1. monoclinic RuBa2O2Se2 in C2/m, no. 12: r2SCAN meta-GGA conventional cell volume 311.2 Å³, number of formula units Z 2
2. orthorhombic ZnRh2Ta in Pmmm, no. 47: DFT (PBEsol) conventional cell volume 57.53 Å³, number of formula units Z 1
3. orthorhombic NbTaCs2O6 in Imm2, no. 44: DFT (PBEsol) (remark: doubtful: it relaxed to a cell whose proportions differ from the given one's by over 8%) conventional cell volume 338.1 Å³, number of formula units Z 2
4. Sn2GeS3 in Cm: BLYP (remark: doubtful: it relaxed to a cell whose proportions differ from the given one's by over 8%) conventional cell volume 333.3 Å³, number of atoms in the cell 12
5. monoclinic WAs2 in C2/m, no. 12: r2SCAN+rVV10 conventional cell volume 202.3 Å³, number of formula units Z 4
6. EuCd in Pnma: PET-OMat-S (machine-learned potential) conventional cell volume (8 atoms) 259.0 Å³
7. monoclinic Zn3Se2S in Cc, no. 9: r2SCAN meta-GGA conventional cell volume (24 atoms) 519.1 Å³, volume per atom 21.63 Å³
8. trigonal InGa2PBi2 in P3m1, no. 156: r2SCAN meta-GGA conventional cell volume 179.3 Å³, number of formula units Z 1
9. monoclinic InAg5 in C2/m, no. 12: r2SCAN meta-GGA conventional cell volume (12 atoms) 215.8 Å³
10. monoclinic Pb3MgSr2 in Cm, no. 8: r2SCAN meta-GGA conventional cell volume 390.5 Å³, number of atoms in the cell 12
11. orthorhombic GaOCl in Pmmn, no. 59: HSE06+D3(BJ) conventional cell volume (Z = 2) 93.99 Å³, volume per atom 15.67 Å³
12. hexagonal AlSc2N in P6_3/mmc, no. 194: DFT (PBEsol) conventional cell volume 126.4 Å³, number of atoms in the cell 8
13. hexagonal MnYO3 in P6_3cm, no. 185: r2SCAN+rVV10 conventional cell volume (30 atoms) 367.5 Å³
14. rhombohedral ZrBi2SrO6 in R3, no. 146: r2SCAN meta-GGA conventional cell volume (hexagonal axes) 476.0 Å³, number of atoms in the cell 30, volume per atom 15.87 Å³
15. α-PbO2-type GeO2 in Pbcn: HSE06 hybrid DFT conventional cell volume (Z = 4) 109.1 Å³
16. WTiSe4 in Cmmm: DFT (PBEsol) conventional cell volume (Z = 2) 256.5 Å³, volume per atom 21.37 Å³
17. NaAlSe2 in Pna21: r2SCAN meta-GGA conventional cell volume 424.3 Å³, number of formula units Z 4
18. Nb in Im-3m: DFT-LDA conventional cell volume 34.12 Å³, number of atoms in the cell 2, volume per atom 17.06 Å³
19. orthorhombic GeZnO2 in Pmma, no. 51: DFT-LDA conventional cell volume (8 atoms) 113.4 Å³, volume per atom 14.17 Å³
20. L11 CuNi in R-3m, no. 166: EAM (force field) conventional cell volume (hexagonal axes, Z = 3) 67.94 Å³
21. hexagonal AlAgZr in P6_3/mmc, no. 194: EAM (force field) (remark: doubtful: it relaxed to a cell whose proportions differ from the given one's by over 8%) conventional cell volume (6 atoms) 117.1 Å³
22. hexagonal Pd2Ge3 in P6_3/mmc, no. 194: rev-vdW-DF2 conventional cell volume 184.8 Å³, number of formula units Z 2, volume per atom 18.48 Å³
23. monoclinic Sn2GeSi3N8 in Pm, no. 6: PW91 conventional cell volume 178.4 Å³, number of formula units Z 1
24. ferroelectric TaLiO3: HSE06 hybrid DFT conventional cell volume (hexagonal axes) 314.4 Å³, number of formula units Z 6, volume per atom 10.48 Å³